Computed values

K3GdTe2O9 (P63/mmc); DFT-r2SCAN; total magnetic moment per atom: 0.47 μB/atom
Al$_{3}$RhYLa$_{2}$Si$_{2}$ (#38); DFT-r2SCAN; real part of the dielectric function at 633 nm: 7.5; ε″(633 nm): 26
Au$_{2}$Ca (#194); DFT-r2SCAN; EFG V$_{zz}$ (Ca): 0.41 ×10²¹ V/m²; asymmetry parameter of the electric field gradient at Ca: 0.00; Ca NQCC (absolute value): 0.408 MHz; highest nuclear quadrupole resonance frequency of calcium: 0.087 MHz
Rh$_{3}$Ta$_{2}$MgSb$_{3}$ (#9); DFT-HSE06; calculated minimum vertical gap between the valence and conduction bands: 1.65 eV; calculated band gap with SOC: 1.46 eV; calculated E$_{g}$^dir (with SOC): 1.57 eV
monoclinic strontium monoaluminate, substitutional Si impurity at the Al site, Wyckoff position 2a (0.22, 0.32, 0.71); r²SCAN with HSE06 band edges (remark: further charges may be stable); (+/−) level relative to the valence band maximum: 5.86 eV
Ti$_{3}$Se$_{5}$ (#15), +3.6% uniaxial deformation along [010]; DFT-r2SCAN; volume: 21.3 Å³ per atom
Ca6STeSe4 (C2/m); SCAN (remark: doubtful: it includes the strain energy of another functional's geometry); formation enthalpy: -2.22 eV atom⁻¹
Mn$_{2}$LaGeN (#63); DFT-r2SCAN; Mn NQCC (absolute value): 36.2 MHz; highest nuclear quadrupole resonance frequency of manganese: 10.0 MHz; EFG V$_{zz}$ (Ge): 2.45 ×10²¹ V/m²; asymmetry parameter of the electric field gradient at Ge: 0.20; Ge NQCC (absolute value): 11.6 MHz; highest nuclear quadrupole resonance frequency of germanium: 1.93 MHz
Zn$_{2}$AuCu$_{2}$ (#12); DFT-r2SCAN; rigidity modulus: 39.3 GPa; Young's modulus E: 108 GPa; Poisson's ratio: 0.37; crystal density: 11.1 g/cm3; bulk modulus B: 138 GPa; Ranganathan–Ostoja-Starzewski anisotropy index: 3.0
amorphous Ge40Sb22Te38; r²SCAN with HSE06's shift (remark: a learned potential made the glass; this method failed a lab check: Tauc gap, between like materials); calculated optical gap E$_{opt}$ from Tauc extrapolation: 0.347 eV
ScZnAsO (R-3m); MACE-MPA-0 (machine-learned potential); volume: 16.0 Å³ per atom
AlCs$_{3}$Sb$_{2}$ (#72); r²SCAN+rVV10; 5p orbital population per Cs atom (occupied states): 6.0; mean energy of the filled cesium 5p states measured from the valence band edge: -9.86 eV; 3p orbital population per Al atom (occupied states): 2.0; 5s orbital population per Sb atom (occupied states): 1.6; mean energy of the filled antimony 5s states measured from the valence band edge: -8.21 eV; 5p orbital population per Sb atom (occupied states): 4.3
C49-TiSi$_{2}$(131)/Si(111):As_Si, interface site, incorporated dose: 1.3x10^14 at/cm2; DFT-HSE06 (remark: an idealized interface; the same calculation in r2SCAN failed its lab check); ΔΦ$_{Bn}$ (doped − undoped): -0.23 eV
Cs3Rh2Br9 (P63/mmc); r²SCAN+rVV10; mean Bader charge on cesium atoms: 0.85 e; mean Bader charge on rhodium atoms: 0.72 e; mean Bader charge on bromine atoms: -0.44 e
ordered Cs$_{1.5}$Rb$_{0.5}$KBi (#156); r²SCAN+rVV10; in-plane (ab) hole effective mass: 2.0 mₑ; c-axis hole effective mass: 2.5 mₑ
Al$_{3}$Hf$_{4}$ (#191); DFT-r2SCAN; volume: 19.1 Å³ per atom
BiVO$_{4}$(010) [C2/c]/TaON(100) [P2$_{1}$/c] stack; r²SCAN+rVV10; work of interfacial separation: 1.82 J/m2; shortest film–substrate distance: 2.14 angstrom; interfacial dipole energy: -0.442 eV
WFeNi2 (I-4m2); DFT-r2SCAN; lightness (L*): 81; CIE a*: -2; b* (CIELAB color): -1; C* value in CIELAB color space: 2
Cu$_{2}$Mg$_{2}$Ba (#139), [001] axis strained by +1.5%, remaining dimensions unchanged; DFT-r2SCAN; lowest zone-center optical phonon frequency (negative if imaginary): 93.38 1/cm
PbCaSr$_{2}$Br$_{8}$ (#10); r²SCAN+rVV10; formation enthalpy: -2.01 eV atom⁻¹
monoclinic Cu$_{2}$SiS$_{3}$ (#9), electron transport; HSE06 + SOC; S at carrier concentration 1e+18 cm⁻³ and T = 900 K: -680 uV/K; S at carrier concentration 1e+19 cm⁻³ and T = 900 K: -484 uV/K; S at carrier concentration 1e+20 cm⁻³ and T = 900 K: -304 uV/K; S at carrier concentration 1e+21 cm⁻³ and T = 900 K: -156 uV/K
(100)-oriented TaTi$_{2}$Ge$_{2}$ surface (#127), slab thickness = 10.2 Å; r²SCAN+D3(BJ)-ATM; calculated band gap: 0.00 eV
B3 beryllium telluride; DFT-PBE; volume: 22.8 Å³ per atom
Sc$_{2}$Ca$_{2}$Si$_{2}$O (#139), calculated at 300 K; DFT-r2SCAN (remark: metallic, and in good metals electrons carry most of the heat; the lattice part leaves out scattering by electrons, so may be too high); a-axis κ$_{ph}$ within one 100 nm crystallite: 6.6 W/m-K; κ$_{L}$ ∥ b (within one 100 nm grain): 6.6 W/m-K; c-axis lattice thermal conductivity of a single 100 nm grain: 2.3 W/m-K
Ir$_{2}$Zr$_{3}$Sc (#26); DFT-r2SCAN; λ$_{dip}$ (reflectance): 490 nm; dip reflectance: 43 %
NaFeZr2F11 (C2/m); r²SCAN+U (remark: has imaginary modes); softest phonon mode frequency (negative if unstable): -64 1/cm; frequency of the highest phonon mode: 670 1/cm; highest zone-centre LO frequency: 670 1/cm
Cu$_{2}$PtTe$_{6}$ (#162); PBEsol+DMFT; largest paramagnetic-state d-shell local moment at long times: 0.003 μB; largest unscreened (instantaneous) d-shell local moment: 0.389 μB; quasiparticle mass renormalization: 1.001
ordered Mg$_{0.25}$Zn$_{0.75}$ZrRh (#107); DFT-PBEsol; near-Fermi-level density of states (DOS, window half-width ≈ 0.4 eV): 0.609 states/eV per atom; G$_{Hill}$: 60.07 GPa; E$_{Hill}$: 157.4 GPa; highest zone-center phonon frequency of the computed cell: 317.7 1/cm; energy of mixing ΔE$_{mix}$ (reference states: MgZrRh and ZnZrRh, both in space group P4/nmm): -1.058 meV/atom; Poisson's ratio (Voigt–Reuss–Hill average): 0.310
In$_{7}$ZnMg$_{4}$ (#164); DFT-r2SCAN; minimum zinc–indium bond distance d$_{min}$: 2.86 angstrom; minimum magnesium–indium bond distance d$_{min}$: 3.05 angstrom
B$_{3}$AlNAs$_{3}$ (#38); MGGAC; electron effective mass: 0.32 mₑ
ordered Ga$_{0.5}$Al$_{0.5}$BSb$_{2}$ (#25), (001) biaxial strain, ε = +1%; PBE0+SOC; volume: 23.4 Å³ per atom
Lu$_{3}$O$_{4}$Br (#63); DFT-r2SCAN; calculated band gap: 4.76 eV